Simulation summary

1. Ti<sub>2</sub>Pt<sub>2</sub>Ni<sub>2</sub>InAl (space group P-4m2, tetragonal), ε = +1% along [001], all other strain components zero: SevenNet-0 (machine-learned potential) frequency of the lowest Γ-point optical mode (negative values denote imaginary frequencies) -52.37 cm⁻¹
2. CuAgGeS2Te (space group Cm), -1.5% biaxial strain in the (010) plane: PBEsol frequency of the lowest Γ-point optical mode (negative values denote imaginary frequencies) 40.38 cm⁻¹
3. AlB<sub>3</sub>N<sub>2</sub>P<sub>2</sub> (space group Pmm2, orthorhombic): PET-MAD-S 1.6 (machine-learned potential) frequency of the lowest Γ-point optical mode (negative values denote imaginary frequencies) 69.49 cm⁻¹
4. fluorite-type LuH<sub>2</sub>: HSE06 frequency of the lowest Γ-point optical mode (negative values denote imaginary frequencies) 977.3 cm⁻¹
5. TlGa<sub>3</sub>Al<sub>2</sub>N<sub>6</sub> (space group P3m1, trigonal): PBEsol frequency of the lowest Γ-point optical mode (negative values denote imaginary frequencies) 48.23 cm⁻¹
6. Ga<sub>3</sub>AlNAs<sub>3</sub> (space group Pmm2, orthorhombic): PBEsol frequency of the lowest Γ-point optical mode (negative values denote imaginary frequencies) 60.35 cm⁻¹
7. Hg<sub>3</sub>BeSe<sub>2</sub>Te<sub>2</sub> (space group Pmm2, orthorhombic): PBEsol frequency of the lowest Γ-point optical mode (negative values denote imaginary frequencies) 18.21 cm⁻¹
8. Al<sub>2</sub>S<sub>3</sub> (space group R-3, rhombohedral): PBEsol frequency of the lowest Γ-point optical mode (negative values denote imaginary frequencies) 162.3 cm⁻¹, average high-frequency dielectric constant 6.851, static refractive index n(0) averaged over directions 2.617, Δn (n<sub>e</sub> − n<sub>o</sub>) -0.042
9. Ti<sub>2</sub>AgAl<sub>3</sub> (space group Cmmm, orthorhombic), +1.5% isotropic strain within the (010) plane: PBEsol frequency of the lowest Γ-point optical mode (negative values denote imaginary frequencies) 112.8 cm⁻¹
10. Sc<sub>4</sub>Ru<sub>3</sub>In (space group P4/mmm, tetragonal): PBEsol frequency of the lowest Γ-point optical mode (negative values denote imaginary frequencies) 102.8 cm⁻¹, ρ<sub>ab</sub> (phonon-limited, 300 K) 15.45 μΩ cm, phonon-limited resistivity along the c axis at room temperature 10.82 μΩ cm, EPC constant λ 0.229, electronic mean free path ℓ at room temperature 11.07 nm
11. ordered Si<sub>0.5</sub>Sn<sub>0.5</sub> (space group P6<sub>3</sub>mc, hexagonal), +2% isotropic strain within the (0001) plane: PET-OMAD-S (machine-learned potential) frequency of the lowest Γ-point optical mode (negative values denote imaginary frequencies) 28.10 cm⁻¹
12. Sc<sub>6</sub>AlN<sub>7</sub> (space group R-3, rhombohedral): r2SCAN frequency of the lowest Γ-point optical mode (negative values denote imaginary frequencies) 208.6 cm⁻¹, average κ<sub>L</sub> at room temperature 13.04 W/(m·K), κ<sub>L</sub> perpendicular to c at room temperature 13.00 W/(m·K), lattice contribution to the c-axis thermal conductivity at room temperature 13.13 W/(m·K), Tr(κ<sub>L</sub>)/3 at room temperature with zero isotopic mass variance 13.04 W/(m·K)
13. Sr<sub>2</sub>Mg<sub>2</sub>HfScAu<sub>4</sub> (space group C222, orthorhombic), using the Sr<sub>2</sub>Mg<sub>2</sub>HfScPt<sub>4</sub> cell parameters: PET-OMat-S (machine-learned potential) frequency of the lowest Γ-point optical mode (negative values denote imaginary frequencies) 47.31 cm⁻¹
14. K<sub>4</sub>H<sub>2</sub>ClBr (space group P2/m, monoclinic), under 2 GPa pressure: PBEsol frequency of the lowest Γ-point optical mode (negative values denote imaginary frequencies) 54.26 cm⁻¹, average high-frequency dielectric constant 2.755, static refractive index n(0) averaged over directions 1.660
15. Li<sub>2</sub>UO<sub>4</sub> (space group I4/mmm, tetragonal): r²SCAN+D3(BJ) frequency of the lowest Γ-point optical mode (negative values denote imaginary frequencies) -234.0 cm⁻¹, average high-frequency dielectric constant 3.838, static refractive index n(0) averaged over directions 1.959, Δn (n<sub>e</sub> − n<sub>o</sub>) -0.252
16. CaAgSeBr (space group R-3m): SevenNet-0+D3(BJ) (machine-learned potential) frequency of the lowest Γ-point optical mode (negative values denote imaginary frequencies) 37.42 cm⁻¹